crystal; space group; system; functional; remark; computed maximum gap around the Fermi energy [eV]
BaW2O6; C2/m; Cs substituting for Ba, 1 in 4; HSE06; doubtful; 1.859